First-principles data

- cubic potassium lithium plutonium oxide K$_{4}$LiPu$_{3}$O$_{12}$ (Im$\bar{3}$m): r²SCAN effective mass of electrons 1.90 m0
- triclinic C$_{10}$H$_{9}$NO$_{3}$S (P$\bar{1}$): r2SCAN+rVV10 effective mass of electrons 14.00 m0
- trigonal CN$_{2}$O$_{2}$Tm$_{2}$ (P$\bar{3}$m1): r²SCAN effective mass of electrons 0.69 m0
- monoclinic AgRbSSe$_{2}$Zr (P2$_{1}$/m): r2SCAN+rVV10 effective mass of electrons 0.78 m0
- cubic cesium lead mercury fluoride Cs$_{2}$PbHgF$_{6}$ (Fm$\bar{3}$m): r²SCAN effective mass of electrons 0.64 m0
- orthorhombic radium silver tin selenide RaAg$_{2}$SnSe$_{4}$ (I222): r2SCAN+rVV10 effective mass of electrons 0.27 m0
- orthorhombic C$_{8}$Ge$_{4}$SiSn$_{3}$ (Fmm2): LDA effective mass of electrons 0.37 m0
- trigonal Se$_{3}$TeW$_{2}$ (P3m1): r2SCAN+rVV10 effective mass of electrons 0.50 m0
- gamma-O$_{8}$P$_{2}$Zn$_{3}$: r²SCAN effective mass of electrons 0.45 m0
- trigonal sodium actinium beryllium hydride NaAcBe$_{2}$H$_{8}$ (P$\bar{3}$): r²SCAN effective mass of electrons 2.40 m0
- cubic perovskite KNbO$_{3}$: WC effective mass of electrons 0.38 m0
- monoclinic Ag$_{2}$Bi$_{2}$S$_{3}$Se (C2): r²SCAN effective mass of electrons 0.22 m0
- monoclinic barium chromium oxide BaCr$_{2}$O$_{7}$ (C2/c): r²SCAN effective mass of electrons 9.70 m0
- C8H10N2OS (P-1): r2SCAN+rVV10 effective mass of electrons 2.80 m0
- trigonal SSeSn (P3m1), 2 + 2 superlattice: r2SCAN+D3(BJ) effective mass of electrons 0.34 m0
- trigonal BaMgO$_{8}$Si$_{2}$Sr$_{2}$ (P$\bar{3}$m1): r²SCAN effective mass of electrons 0.43 m0
- cubic calcium aluminum niobium oxide Ca$_{2}$AlNbO$_{6}$ (Fm$\bar{3}$m): GGA-PBEsol effective mass of electrons 0.79 m0
- In2ScN3 (P3m1): GGA-PBEsol effective mass of electrons 0.14 m0
- rhombohedral Ga$_{4}$HgP$_{4}$Se (R3m): r²SCAN effective mass of electrons 0.11 m0
- NaK2RbCl4 (Cmcm): r2SCAN+rVV10 effective mass of electrons 0.46 m0
- trigonal AlGaSSe (P3m1): LDA effective mass of electrons 0.47 m0
- monoclinic C$_{8}$H$_{18}$N$_{4}$O$_{3}$ (C2/c): r2SCAN+rVV10 effective mass of electrons 1.30 m0
- monoclinic Cd$_{2}$HgSTe$_{2}$ (C2): HSE effective mass of electrons 0.25 m0
- orthorhombic calcium aluminum arsenide Ca$_{3}$Al$_{2}$As$_{4}$ (Pnnm): r²SCAN effective mass of electrons 0.34 m0